DFT results

Crystal & Space group & Method & Calculated band gap [eV] \\
\hline
Ba$_2$CaCuGa$_2$F$_{14}$ & #15 & HSE06 & 5.21 \\